Simulation summary

DFT-PBE gives Cu2RuNi (space group I4/mmm) an E_form of 0.27 eV/atom. PBEsol+DMFT at 600 K with U = 6.4 eV, paramagnetic gives CrK2Cl4 (space group P4/mmm) (u: 6.4, double counting: following, kelvin: 600) a PM-state E_gap (DMFT) of 2.9 eV, a largest screened local moment along one axis from paramagnetic DMFT of 4.0 μB and a maximum root-mean-square z component of the instantaneous local moment in DMFT of 4.04 μB. DFT (r2SCAN) gives K2InH6B (space group P21/m) a crystal density of 2.00 g/cm3, a formation energy with respect to competing phases of 36 meV per atom and an atomisation energy per atom of 2.76 eV/atom. AM05 gives MgZn3P2S (space group P4/mmm) a near-Fermi-level density of states (DOS, window half-width ≈ 0.2 eV) of 0.357 states/eV per atom. DFT (r2SCAN) gives Cu2OsZr2Ca (space group P-3m1) a net spin moment of 0.00 μB/atom. DFT-PBEsol gives ScSr2SbO6 (space group C2/m) an ion-clamped dielectric constant of 4.28, a wavenumber of the lowest optical phonon at the Γ point of 64 cm-1 and a frequency of the highest optical mode at the Γ point (LO–TO splitting included) of 760 cm-1. DFT (r2SCAN) gives Al3AsP2 (space group Cmc21) a V/N of 21.2 Å³ per atom. DFT (r2SCAN) predicts that VI2 (space group Fd-3m) has a crystal density of 5.04 g/cm3 and an atomisation energy per atom of 3.26 eV/atom. Experiment gives VI2 (CdI2 type, P-3m1) a density of 5 g/cm³ (293 K, pyknometry). Experiment gives VI2 (P-3m1) a cohesive energy of 3.4 eV per atom (heats of formation). hybrid DFT (HSE06) gives BiCsOSe (space group Cmc21) a net spin moment of 0.00 μB/atom. DFT (r2SCAN) predicts that Gd2Co7-type Ni7La2 has a crystal density of 8.66 g/cm3, a formation energy with respect to competing phases of -1 meV per atom, an atomisation energy per atom of 4.75 eV/atom and a N(E_F) of 0.66 per eV per atom. When Ni7La2 (Ce2Ni7 type, P63/mmc) is measured, the density is 8.345 g/cm³ (single crystal, 293 K, X-ray density, single-crystal X-ray diffraction). PET-MAD-S 1.6 (machine-learned potential) predicts that a 2D sheet of NbSe2 (under an in-plane biaxial strain of +1%) has an energy relative to the unstrained structure of 2.065 meV per atom and a mean in-plane 2D stress (positive = tensile) of 0.926 N/m. DFT-PBEsol gives ordered CdS0.6Se0.4 (space group R3m) (+1% isotropic strain within the (0001) plane) an energy relative to the unstrained structure of 1.509 meV per atom and a direction-averaged in-plane stress σ_ip (positive for tension) of 0.927 GPa. DFT (r2SCAN) predicts that CsBrCl (space group I4/mmm) has a V/N of 41.9 Å³ per atom. r2SCAN+rVV10 predicts that Ru2TiSc (space group Fm-3m) has a V/N of 15.1 Å³ per atom. DFT-PBEsol gives ordered LiZnAs0.5P0.5 (space group P-4m2) (1:1 superlattice) a calculated band gap E_g of 0.84 eV. r2SCAN+rVV10 predicts that Os4CaKP4 (space group P4/mmm) has an E_form of -0.59 eV/atom.